Simulation summary

[DFT-r2SCAN] CaCeCu2Ge2 [P-3m1]: average Bader volume per Ca atom = 14.0 Å^3, average Bader volume per Ce atom = 20.2 Å^3, average Bader volume per Cu atom = 18.0 Å^3, average Bader volume per Ge atom = 25.4 Å^3
[DFT-r2SCAN] CaMgIn4S8 [R3m], at 600 K: third-order force as a percentage of the second-order force for classical thermal displacements = 29, Γ_4ph as a percentage of Γ_total for heat-carrying phonons = 17, coherences' conductivity κ_C as a percentage of total lattice thermal conductivity = 34